ScTa2Ru2 [No. 63] was studied in DFT-r2SCAN, where its ε_2 at 3 eV excluding the intraband (Drude) term equals 25 and its ε_2 at 5 eV excluding the intraband (Drude) term equals 15.

Within r²SCAN+rVV10, the (001) surface of Ba3Sb4O [P21/c] (ending in Ba over Ba and Sb) is found to have a surface energy of 0.51 J m⁻².

Mg2MnAsO6 [No. 1] was studied in r²SCAN+U, where its mean atoms-in-molecules (AIM) basin volume for Mg equals 4.6 Å³, its mean atoms-in-molecules (AIM) basin volume for Mn equals 8.0 Å³, its mean atoms-in-molecules (AIM) basin volume for As equals 6.0 Å³ and its mean atoms-in-molecules (AIM) basin volume for O equals 12.5 Å³.

Within r²SCAN with HSE06 band edges, Re on H-terminated diamond(001) (remark: this method failed its lab check) is found to have a φ_Bn of 4.65 eV and a φ_Bp of 0.65 eV.

Hg4S2SeTe [No. 156] was studied in DFT-PBEsol, where its Hill shear modulus equals 13.94 GPa, its E_VRH equals 38.33 GPa, its elastic modulus C11 equals 70.26 GPa, its elastic modulus C12 equals 44.50 GPa, its elastic modulus C13 equals 36.29 GPa and its elastic modulus C33 equals 84.01 GPa.

Ta7Ni [No. 139] (at 3 GPa) was studied in DFT-PBEsol, where its density of states N(E) averaged over approximately E_F ± 0.2 eV equals 0.723 states/eV per atom.

Na2MnP2O7 [No. 2] was studied in r²SCAN+U, where its Na rms displacement from equilibrium along a, ⟨u_a²⟩^(1/2), at 298 K equals 0.143 angstrom, its rms vibrational amplitude of Na in the b direction at 298 K equals 0.196 angstrom, its rms displacement of Na along c at 298 K equals 0.156 angstrom, its Mn rms displacement from equilibrium along a, ⟨u_a²⟩^(1/2), at 298 K equals 0.091 angstrom, its rms vibrational amplitude of Mn in the b direction at 298 K equals 0.082 angstrom and its rms displacement of Mn along c at 298 K equals 0.088 angstrom.

Within PBEsol+DMFT at 600 K, La3V4O12 [No. 139] (double counting: following, bands: pbesol, kelvin: 600) is found to have a minimum of the magnetic-ion character at the VBM and at the CBM (DMFT, 0 if gapless or if the gap is set by a wide band) of 0.00 %.